Computed values

r2SCAN predicts that monoclinic Mg2Pd2Ga3 (C2/m, No. 12) has an energy above the convex hull of 0.0 meV atom⁻¹, an energy of cohesion of 3.42 eV/atom, an electronic density of states at the Fermi level N(E_F) of 0.25 per eV per atom, a bare Sommerfeld coefficient of 4.20 mJ/(mol K²) and a theoretical density of 6.58 g/cm^3.
r2SCAN predicts that La2AgZn4Ge3 (P-4m2) has an energy above the convex hull of 26 meV atom⁻¹, an energy of cohesion of 3.34 eV/atom, an electronic density of states at the Fermi level N(E_F) of 0.20 per eV per atom, a bare Sommerfeld coefficient of 4.7 mJ/(mol K²) and a theoretical density of 7.27 g/cm^3.
r2SCAN predicts that orthorhombic V5B6 (Cmmm, No. 65) has an energy above the convex hull of 4 meV atom⁻¹, an energy of cohesion of 6.39 eV/atom, an electronic density of states at the Fermi level N(E_F) of 0.34 per eV per atom, a bare Sommerfeld coefficient of 8.9 mJ/(mol K²) and a theoretical density of 5.59 g/cm^3.
r2SCAN gives B2 CsBr an average linear CTE at 300 K of 44.96 ppm/K, a Grüneisen constant γ at 300 K of 2.070, a C_p at 300 K of 53.66 J/(mol K) and an entropy at 298.15 K of 113.80 J/(mol K). When it is measured, the linear thermal expansion coefficient is 47.2 10⁻⁶/K (single crystal), the Grüneisen parameter is 1.984 (CsCl type, single crystal, 298 K, ultrasonic pulse), the heat capacity is 52.93 J/(mol K) (298 K) and the standard entropy is 113.05 J/(mol K) (298 K).
PET-OMAD-S (machine-learned potential) gives tetragonal HfPtPd2 (P4/mmm, No. 123) a lowest ω_opt(Γ) (< 0 if imaginary) of 109.0 cm⁻¹, an average linear CTE at 300 K of 9.664 ppm/K, a Grüneisen constant γ at 300 K of 2.219, a C_p at 300 K of 98.12 J/(mol K) and an entropy at 298.15 K of 149.96 J/(mol K).
r2SCAN gives cubic CsY(SeO3)2 (Pa-3, No. 205) a vibrational entropy at 50 K of 36 J/(mol K), a vibrational entropy at 100 K of 97 J/(mol K), a vibrational entropy at 200 K of 196 J/(mol K), a vibrational entropy at 298 K of 270 J/(mol K), a vibrational entropy at 600 K of 422 J/(mol K) and a vibrational entropy at 1000 K of 544 J/(mol K).
r2SCAN predicts that monoclinic Tl3Np2VS6 (C2/m, No. 12) has an energy above the convex hull of 44 meV atom⁻¹, an energy of cohesion of 4.43 eV/atom, an electronic density of states at the Fermi level N(E_F) of 0.17 per eV per atom, a bare Sommerfeld coefficient of 4.8 mJ/(mol K²), a theoretical density of 7.27 g/cm^3 and a ΔE_f with SOC of -1.253 eV/atom.
r2SCAN+U predicts that NiRhTeO6 (P42nm) has an isochoric molar heat capacity at 50 K of 13.5 J/(mol K), an isochoric molar heat capacity at 100 K of 54.9 J/(mol K), an isochoric molar heat capacity at 200 K of 124.2 J/(mol K), an isochoric molar heat capacity at 298 K of 163.8 J/(mol K), an isochoric molar heat capacity at 600 K of 205.2 J/(mol K) and an isochoric molar heat capacity at 1000 K of 216.9 J/(mol K).
r2SCAN gives tetragonal Sr2RhAgC (P4/mmm, No. 123) an energy above the convex hull of 81 meV atom⁻¹, an energy of cohesion of 4.09 eV/atom, an electronic density of states at the Fermi level N(E_F) of 0.32 per eV per atom, a bare Sommerfeld coefficient of 3.80 mJ/(mol K²) and a theoretical density of 5.65 g/cm^3.
r2SCAN gives rhombohedral Sr2Pd2Zn15 (R-3m, No. 166) an energy above the convex hull of 36 meV atom⁻¹, an energy of cohesion of 2.07 eV/atom, an electronic density of states at the Fermi level N(E_F) of 0.27 per eV per atom, a bare Sommerfeld coefficient of 12.0 mJ/(mol K²) and a theoretical density of 7.27 g/cm^3.
PBEsol gives cubic Ru4Al3Ge (Im-3m, No. 229) an average linear CTE at 300 K of 8.410 ppm/K, a Grüneisen constant γ at 300 K of 2.022, a C_p at 300 K of 185.36 J/(mol K) and an entropy at 298.15 K of 209.92 J/(mol K).
r2SCAN+rVV10 predicts that trigonal PtS2O6F2 (P-3, No. 147) has a vibrational entropy at 50 K of 34 J/(mol K), a vibrational entropy at 100 K of 86 J/(mol K), a vibrational entropy at 200 K of 170 J/(mol K), a vibrational entropy at 298 K of 236 J/(mol K), a vibrational entropy at 600 K of 384 J/(mol K) and a vibrational entropy at 1000 K of 512 J/(mol K).
r2SCAN+rVV10 gives Y6IrBi2 (P-62m) an energy above the convex hull of 18 meV atom⁻¹, an energy of cohesion of 5.10 eV/atom, an electronic density of states at the Fermi level N(E_F) of 0.46 per eV per atom, a bare Sommerfeld coefficient of 9.72 mJ/(mol K²), a theoretical density of 7.55 g/cm^3 and a ΔE_f with SOC of -0.772 eV/atom.
r2SCAN, harmonic, at constant volume gives Ta4PtP (P4/mcc) (element: Pt) a r2SCAN harmonic phonon heat capacity at 298 K of 140.4 J/(mol K).
PBEsol+DMFT gives tetragonal Co2Ni2GeSi (P4mm, No. 99) (at the lattice parameters of Pd2Ni2GeSi) a Sommerfeld coefficient of 56.748 mJ/(mol K²).
r2SCAN predicts that tetragonal Cr2Rh9Pd (P4/mmm, No. 123) has an energy above the convex hull of 17 meV atom⁻¹, an energy of cohesion of 5.09 eV/atom, an electronic density of states at the Fermi level N(E_F) of 0.91 per eV per atom, a bare Sommerfeld coefficient of 25.7 mJ/(mol K²) and a theoretical density of 11.48 g/cm^3.
r2SCAN predicts that orthorhombic YbPt (Pnma, No. 62) has an energy above the convex hull of 7 meV atom⁻¹, an energy of cohesion of 5.05 eV/atom, an electronic density of states at the Fermi level N(E_F) of 2.19 per eV per atom, a bare Sommerfeld coefficient of 10.30 mJ/(mol K²), a theoretical density of 14.07 g/cm^3 and a ΔE_f with SOC of -1.192 eV/atom.
r2SCAN+rVV10 gives Y4AgBiS8 (R3m) an isochoric molar heat capacity at 50 K of 101 J/(mol K), an isochoric molar heat capacity at 100 K of 207 J/(mol K), an isochoric molar heat capacity at 200 K of 297 J/(mol K), an isochoric molar heat capacity at 298 K of 323 J/(mol K), an isochoric molar heat capacity at 600 K of 343 J/(mol K) and an isochoric molar heat capacity at 1000 K of 347 J/(mol K).
r2SCAN gives orthorhombic Ti3Ta2Mo3 (Immm, No. 71) an energy above the convex hull of 94 meV atom⁻¹, an energy of cohesion of 5.90 eV/atom, an electronic density of states at the Fermi level N(E_F) of 1.23 per eV per atom, a bare Sommerfeld coefficient of 23.28 mJ/(mol K²), a theoretical density of 9.99 g/cm^3 and a ΔE_f with SOC of -0.043 eV/atom.
r2SCAN gives α-Ta5Si3 an isochoric molar heat capacity at 50 K of 42.4 J/(mol K), an isochoric molar heat capacity at 100 K of 100.8 J/(mol K), an isochoric molar heat capacity at 200 K of 155.2 J/(mol K), an isochoric molar heat capacity at 298 K of 176.0 J/(mol K), an isochoric molar heat capacity at 600 K of 192.8 J/(mol K) and an isochoric molar heat capacity at 1000 K of 196.8 J/(mol K). Measurements on it find a heat capacity of 181.34 J/(mol K) (298.15 K).
r2SCAN gives trigonal BaCu2SnS4 (P3_121, No. 152) an isochoric molar heat capacity at 50 K of 66.4 J/(mol K), an isochoric molar heat capacity at 100 K of 124.0 J/(mol K), an isochoric molar heat capacity at 200 K of 171.2 J/(mol K), an isochoric molar heat capacity at 298 K of 185.6 J/(mol K), an isochoric molar heat capacity at 600 K of 196.0 J/(mol K) and an isochoric molar heat capacity at 1000 K of 198.4 J/(mol K).
r2SCAN predicts that NiAl3 alloyed with Ag at 4 of 8 Ni positions (remark: it fails the test of stability) has a relative formation volume of 2.94 %, a ΔH_f of -0.148 eV/atom and a reaction energy for formation from competing phases of 0.064 eV/atom.
r2SCAN+U gives tetragonal spinel CuMn2O4 an energy above the convex hull of 33 meV atom⁻¹, an electronic density of states at the Fermi level N(E_F) of 0.31 per eV per atom, a bare Sommerfeld coefficient of 5.11 mJ/(mol K²) and a theoretical density of 5.34 g/cm^3. When CuMn2O4 (Fd-3m) is measured, the density is 5.01 g/cm³.
PBEsol+DMFT predicts that ZrCo2Sb2 (P-3m1) (at 1.5 GPa) has a Sommerfeld coefficient of 12.035 mJ/(mol K²).